Formula	Space group	Method	Result	lab value
Sr4PtO6	R-3c	r2SCAN	mass density 6.52 g/cm3; energy relative to the most stable decomposition products -83 meV per atom; atomisation energy per atom 5.21 eV/atom	-
α-Ca	-	r2SCAN	mass density 1.54 g/cm3; energy relative to the most stable decomposition products 1 meV per atom; electronic density of states at the Fermi level N(EF) 1.24 per eV per atom	density 1.55 g/cm³ (fc cubic, 293 K)
Li2Te2O5	C2/c	r2SCAN+rVV10	mass density 4.95 g/cm3; energy relative to the most stable decomposition products 55 meV per atom; atomisation energy per atom 4.02 eV/atom	-
MgNi2(BO3)2	P2/m	r2SCAN+U	mass density 4.26 g/cm3; energy relative to the most stable decomposition products -1 meV per atom	-
HfZrTi4	P6mm	r2SCAN	mass density 6.68 g/cm3; energy relative to the most stable decomposition products 35 meV per atom; atomisation energy per atom 5.11 eV/atom; electronic density of states at the Fermi level N(EF) 0.74 per eV per atom	-
BaNd2NiO5	Immm	PBE	mass density 6.92 g/cm3; energy relative to the most stable decomposition products 80 meV per atom	-
Ba3Fe2O7	I4/mmm	r2SCAN+U	mass density 6.30 g/cm3; energy relative to the most stable decomposition products 19 meV per atom; electronic density of states at the Fermi level N(EF) 0.18 per eV per atom	-
Ir3Pt2Cu3	P-6m2	r2SCAN	mass density 17.60 g/cm3; energy relative to the most stable decomposition products 62 meV per atom; atomisation energy per atom 5.60 eV/atom; electronic density of states at the Fermi level N(EF) 0.70 per eV per atom	-
AgIO3	P21/c	r2SCAN	mass density 6.00 g/cm3; atomisation energy per atom 2.82 eV/atom	AgIO3 (orthorhombic, Pca21): density 5.89 g/cm³
MoB2O6	P2	r2SCAN	mass density 3.13 g/cm3; atomisation energy per atom 6.19 eV/atom	-
Cs5FeO4	I-4	PBE	mass density 3.83 g/cm3; energy relative to the most stable decomposition products 21 meV per atom; atomisation energy per atom 3.30 eV/atom; electronic density of states at the Fermi level N(EF) 0.15 per eV per atom	-
Tl3ZnBr5	I4/mcm	r2SCAN+rVV10	mass density 6.48 g/cm3; energy relative to the most stable decomposition products -5 meV per atom; atomisation energy per atom 2.79 eV/atom	-